Computed values

Ni3Si4 (space group C2/m) by r2SCAN meta-GGA => unit cell volume (14 atoms) 174.9 Å³
Na3ScO2(N3)2 (space group R-3m) by r2SCANh => unit cell volume (hexagonal axes) 441.4 Å³, number of atoms in the cell 36
Ni2Pt3 (space group C2/m) by DFT (PBEsol) => unit cell volume (Z = 2) 133.4 Å³, volume per atom 13.34 Å³
InTl2GaSe4 (space group P2/m) by DFT (PBEsol) => unit cell volume 199.5 Å³, number of formula units Z 1
Li7NbN4 (space group I-42m) by r2SCAN meta-GGA => unit cell volume 236.4 Å³, number of formula units Z 2
Cd2MgSe3 (space group Cc) by r2SCAN meta-GGA => unit cell volume 670.6 Å³, number of atoms in the cell 24
AgFeMnO4 (space group P2/c) by r2SCANh => unit cell volume 182.6 Å³, number of formula units Z 2, volume per atom 13.04 Å³
Sc2Si4Y (space group Immm) by PET-OMat-S (machine-learned potential) => unit cell volume 258.2 Å³, number of atoms in the cell 14